Computed values

r2SCAN-L predicts that tetragonal SnV2 (I4/mmm) has a unit-cell volume (Z = 2) of 94.85 Å³ and a volume per atom of 15.81 Å³.
DFT-r2SCAN gives LiZnAlF6 (P312) a unit cell volume (9 atoms) of 95.85 Å³.
DFT-PBEsol predicts that cubic Co3H4Ni (Pm-3m) has a conventional cell volume (Z = 1) of 49.21 Å³.
DFT-r2SCAN predicts that wurtz-stannite CdGeLi2S4 has a unit cell volume of 341.1 Å³ and a number of atoms in the cell of 16.
DFT-HSE06 gives cubic AgBrCl3Na3 (Pm-3m) a cell volume of 187.0 Å³ and a number of formula units Z of 1.
DFT-r2SCAN predicts that orthorhombic O5TeZn2 (Cmcm) has a conventional cell volume of 394.2 Å³ and a number of formula units Z of 4.
r2SCAN+rVV10 gives C5H6O4S3 (C2/c) a unit-cell volume (72 atoms) of 807.1 Å³ and a volume per atom of 11.21 Å³.
r2SCAN+rVV10 predicts that orthorhombic O7OsSb2 (Pnna) has a unit cell volume (Z = 4) of 452.4 Å³.